- magnesium silicide Mg$_{2}$Si (Pnma, no. 62): LAK volume of the conventional unit cell 230.6 Å³, number of atoms in the cell 12, volume per atom 19.22 Å³
- cesium potassium molybdenum chloride Cs$_{2}$KMoCl$_{6}$ (Fm$\bar{3}$m, no. 225): optPBE-vdW volume of the conventional unit cell (40 atoms) 1281 Å³, volume per atom 32.03 Å³
- strontium lanthanum gallium oxide SrLa$_{2}$Ga$_{2}$O$_{7}$ (I4mm, no. 107): PBE0 volume of the conventional unit cell (Z = 2) 301.9 Å³
- ScGe (P21/m): PBEsol volume of the conventional unit cell 74.29 Å³, number of formula units Z 2, volume per atom 18.57 Å³